Computed values

Task: estimate the DFT-r2SCAN result for FeF4 (P21212).
Answer: cell volume V (10 atoms) 122.4 Å³ and volume per atom 12.24 Å³

Q: What does DFT (LDA) give for Sn₂BiSbTe₅ (R3m)?
A: The cell volume V (hexagonal axes) is 868.2 Å³ and the number of formula units Z is 3.

Task: estimate the PET-OMat-S (machine-learned potential) result for In5N2PAs2 (Cm).
Answer: cell volume V 453.6 Å³ and number of formula units Z 2

Q: What does SCAN+rVV10 give for β1-Cu₃Al (Fm3̄m)?
A: The cell volume V (16 atoms) is 188.2 Å³.

Task: estimate the DFT-HSE06 result for Ba₂CdSeO₆ (Fm3̄m).
Answer: cell volume V 544.2 Å³ and number of atoms in the cell 40

Q: What does vdW-DF-cx give for MgYLu₂O (P4/mmm)?
A: The cell volume V (5 atoms) is 104.1 Å³ and the volume per atom is 20.82 Å³.

Q: What does PET-OMat-S (machine-learned potential) give for wurtzite BeSe (P63mc)?
A: The cell volume V (Z = 2) is 69.56 Å³ and the volume per atom is 17.39 Å³.

Task: estimate the DFT-r2SCAN result for ZrCuB (Cmcm).
Answer: cell volume V (Z = 4) 153.7 Å³

Q: What does DFT-r2SCAN give for Sm₂AcV₃O₁₂ (I4₁/amd)?
A: The cell volume V is 1068 Å³ and the number of formula units Z is 4.

Q: What does DFT-r2SCAN give for defect chalcopyrite cadmium selenogallate?
A: The cell volume V (14 atoms) is 365.5 Å³.

Q: What does DFT-r2SCAN give for TaNbCu₃Ru₃ (P4mm)?
A: The cell volume V (8 atoms) is 111.8 Å³.

Task: estimate the WC result for InAlN2 (P3m1).
Answer: cell volume V (4 atoms) 51.60 Å³

Task: estimate the DFT-r2SCAN result for ScCdSi (P6̄m2).
Answer: cell volume V (6 atoms) 113.0 Å³

Task: estimate the PBE+U result for Gd3Cu3Ga8 (Immm).
Answer: cell volume V 509.9 Å³ and number of formula units Z 2

Task: estimate the DFT-PBEsol result for BaCa₇Zn₄S₁₂ (Pm).
Answer: cell volume V 516.7 Å³, number of formula units Z 1 and volume per atom 21.53 Å³

Q: What does DFT-r2SCAN give for RhSn (P6̄2m)?
A: The cell volume V (6 atoms) is 116.9 Å³.